Computed values

| Crystal | Space group | Method | Result |
|---|---|---|---|
| tetragonal Ag1 Pd1 Sn1 | #129 | r²SCAN | bare conduction-electron plasma energy E$_p$ 6.95 eV; smallest eigenvalue of the unscreened plasma frequency tensor 6.37 eV; lowest-energy plasmon 9.40 eV; Q$_{LSP}$ (−ε′/ε″) at 633 nm 0.80; solar absorptance α$_s$ (opaque) 30 %; daylight transmittance of a 10 nm film 34 % |
| cubic Fe2 Hf1 Sc1 | #225 | r²SCAN | bare conduction-electron plasma energy E$_p$ 3.60 eV; lowest-energy plasmon 14.79 eV; Q$_{LSP}$ (−ε′/ε″) at 633 nm 0.08; solar absorptance α$_s$ (opaque) 43 %; daylight transmittance of a 10 nm film 25 %; average interband ε₂ between 800 and 2500 nm 31 |
| La5Co2In | Immm | r²SCAN | bare conduction-electron plasma energy E$_p$ 3.11 eV; smallest eigenvalue of the unscreened plasma frequency tensor 2.42 eV; lowest-energy plasmon 10.27 eV; Q$_{LSP}$ (−ε′/ε″) at 633 nm 0.14; solar absorptance α$_s$ (opaque) 37 %; daylight transmittance of a 10 nm film 22 % |
| IrPt2Zn5 | I4/mmm | r²SCAN | bare conduction-electron plasma energy E$_p$ 6.59 eV; smallest eigenvalue of the unscreened plasma frequency tensor 4.88 eV; lowest-energy plasmon 12.89 eV; Q$_{LSP}$ (−ε′/ε″) at 633 nm 0.51; solar absorptance α$_s$ (opaque) 32 %; daylight transmittance of a 10 nm film 32 % |
| rhombohedral La2 Ni1 Si1 | #160 | r²SCAN | bare conduction-electron plasma energy E$_p$ 0.82 eV; smallest eigenvalue of the unscreened plasma frequency tensor 0.69 eV; lowest-energy plasmon 12.59 eV; solar absorptance α$_s$ (opaque) 50 %; daylight transmittance of a 10 nm film 28 %; bandwidth of hyperbolic dispersion 0.00 eV |
| YNbPt6 | P4/mmm | r²SCAN | bare conduction-electron plasma energy E$_p$ 1.94 eV; smallest eigenvalue of the unscreened plasma frequency tensor 1.76 eV; lowest-energy plasmon 12.88 eV; solar absorptance α$_s$ (opaque) 42 %; daylight transmittance of a 10 nm film 9 %; bandwidth of hyperbolic dispersion 0.00 eV |
| Ba2Zn15Al2 | R-3m | r²SCAN | bare conduction-electron plasma energy E$_p$ 3.52 eV; smallest eigenvalue of the unscreened plasma frequency tensor 3.30 eV; lowest-energy plasmon 11.62 eV; Q$_{LSP}$ (−ε′/ε″) at 633 nm 0.44; solar absorptance α$_s$ (opaque) 28 %; daylight transmittance of a 10 nm film 11 % |
| tetragonal In1 Mg1 Pt2 Sr1 | #119 | r²SCAN | bare conduction-electron plasma energy E$_p$ 5.25 eV; smallest eigenvalue of the unscreened plasma frequency tensor 4.98 eV; lowest-energy plasmon 6.65 eV; Q$_{LSP}$ (−ε′/ε″) at 633 nm 0.27; solar absorptance α$_s$ (opaque) 39 %; daylight transmittance of a 10 nm film 39 % |
| orthorhombic Ga1 Lu1 Ni1 | #62 | r²SCAN | bare conduction-electron plasma energy E$_p$ 3.86 eV; smallest eigenvalue of the unscreened plasma frequency tensor 3.00 eV; lowest-energy plasmon 14.60 eV; Q$_{LSP}$ (−ε′/ε″) at 633 nm 0.21; solar absorptance α$_s$ (opaque) 39 %; daylight transmittance of a 10 nm film 28 % |
| tetragonal ordered Mg$_{0.8}$Zn$_{0.2}$Pt | #123 | r²SCAN | bare conduction-electron plasma energy E$_p$ 6.76 eV; lowest-energy plasmon 15.39 eV; Q$_{LSP}$ (−ε′/ε″) at 633 nm 0.57; solar absorptance α$_s$ (opaque) 32 %; daylight transmittance of a 10 nm film 28 %; bandwidth of hyperbolic dispersion 0.00 eV |
| CaNiPd2Ga4 | R-3m | r²SCAN | bare conduction-electron plasma energy E$_p$ 5.55 eV; smallest eigenvalue of the unscreened plasma frequency tensor 3.04 eV; lowest-energy plasmon 13.95 eV; Q$_{LSP}$ (−ε′/ε″) at 633 nm 0.27; solar absorptance α$_s$ (opaque) 38 %; daylight transmittance of a 10 nm film 34 % |
| VWPd6 | P-6m2 | r²SCAN | bare conduction-electron plasma energy E$_p$ 3.80 eV; smallest eigenvalue of the unscreened plasma frequency tensor 2.23 eV; lowest-energy plasmon 8.93 eV; solar absorptance α$_s$ (opaque) 36 %; daylight transmittance of a 10 nm film 12 %; bandwidth of hyperbolic dispersion 0.00 eV |
| cubic Co7 Ge6 Ti4 | #229 | r²SCAN | bare conduction-electron plasma energy E$_p$ 1.19 eV; lowest-energy plasmon 19.17 eV; solar absorptance α$_s$ (opaque) 44 %; daylight transmittance of a 10 nm film 17 %; average interband ε₂ between 800 and 2500 nm 32 |
| monoclinic Ir1 S6 Te2 | #12 | r²SCAN+rVV10 | bare conduction-electron plasma energy E$_p$ 1.65 eV; smallest eigenvalue of the unscreened plasma frequency tensor 1.05 eV; lowest-energy plasmon 20.24 eV; interband absorption onset energy 0.36 eV; solar absorptance α$_s$ (opaque) 66 %; daylight transmittance of a 10 nm film 44 % |
| monoclinic C5 Ta2 Ti4 | #12 | r²SCAN | bare conduction-electron plasma energy E$_p$ 3.65 eV; smallest eigenvalue of the unscreened plasma frequency tensor 3.24 eV; lowest-energy plasmon 22.44 eV; solar absorptance α$_s$ (opaque) 48 %; daylight transmittance of a 10 nm film 27 %; bandwidth of hyperbolic dispersion 0.00 eV |
| tetragonal Al3 Pt4 Zn1 | #139 | r²SCAN | bare conduction-electron plasma energy E$_p$ 6.92 eV; smallest eigenvalue of the unscreened plasma frequency tensor 5.65 eV; lowest-energy plasmon 19.15 eV; Q$_{LSP}$ (−ε′/ε″) at 633 nm 0.18; solar absorptance α$_s$ (opaque) 37 %; daylight transmittance of a 10 nm film 38 % |
| tetragonal Ni1 Pa1 Rh2 | #123 | r²SCAN | bare conduction-electron plasma energy E$_p$ 4.69 eV; smallest eigenvalue of the unscreened plasma frequency tensor 4.40 eV; lowest-energy plasmon 11.95 eV; solar absorptance α$_s$ (opaque) 50 %; daylight transmittance of a 10 nm film 22 %; bandwidth of hyperbolic dispersion 0.00 eV |
| La3YO | Pm-3m | r²SCAN+rVV10 | bare conduction-electron plasma energy E$_p$ 4.09 eV; lowest-energy plasmon 6.75 eV; Q$_{LSP}$ (−ε′/ε″) at 633 nm 0.81; solar absorptance α$_s$ (opaque) 31 %; daylight transmittance of a 10 nm film 27 %; average interband ε₂ between 800 and 2500 nm 40 |
| VW3Mo2 | Cmmm | r²SCAN | bare conduction-electron plasma energy E$_p$ 6.62 eV; smallest eigenvalue of the unscreened plasma frequency tensor 6.52 eV; lowest-energy plasmon 10.84 eV; Q$_{LSP}$ (−ε′/ε″) at 633 nm 0.04; solar absorptance α$_s$ (opaque) 36 %; daylight transmittance of a 10 nm film 17 % |
| V2InC | R-3m | r²SCAN | bare conduction-electron plasma energy E$_p$ 3.06 eV; lowest-energy plasmon 12.82 eV; solar absorptance α$_s$ (opaque) 45 %; daylight transmittance of a 10 nm film 19 %; average interband ε₂ between 800 and 2500 nm 33 |
| Pd2ZrIn | P63/mmc | r²SCAN | bare conduction-electron plasma energy E$_p$ 4.57 eV; smallest eigenvalue of the unscreened plasma frequency tensor 4.01 eV; lowest-energy plasmon 12.30 eV; solar absorptance α$_s$ (opaque) 48 %; daylight transmittance of a 10 nm film 22 %; bandwidth of hyperbolic dispersion 0.00 eV |
| tetragonal Ga3 Ge1 Pd4 Y2 | #115 | r²SCAN | bare conduction-electron plasma energy E$_p$ 4.19 eV; smallest eigenvalue of the unscreened plasma frequency tensor 2.55 eV; lowest-energy plasmon 13.39 eV; Q$_{LSP}$ (−ε′/ε″) at 633 nm 0.70; solar absorptance α$_s$ (opaque) 36 %; daylight transmittance of a 10 nm film 36 % |
| rhombohedral Al2 Au4 La1 Sc1 | #166 | r²SCAN | bare conduction-electron plasma energy E$_p$ 5.01 eV; smallest eigenvalue of the unscreened plasma frequency tensor 3.85 eV; lowest-energy plasmon 12.51 eV; Q$_{LSP}$ (−ε′/ε″) at 633 nm 0.72; solar absorptance α$_s$ (opaque) 36 %; daylight transmittance of a 10 nm film 35 % |
| orthorhombic Mn1 Ta1 Ti1 | #74 | r²SCAN | bare conduction-electron plasma energy E$_p$ 3.57 eV; smallest eigenvalue of the unscreened plasma frequency tensor 3.00 eV; lowest-energy plasmon 19.00 eV; Q$_{LSP}$ (−ε′/ε″) at 633 nm 0.01; solar absorptance α$_s$ (opaque) 40 %; daylight transmittance of a 10 nm film 17 % |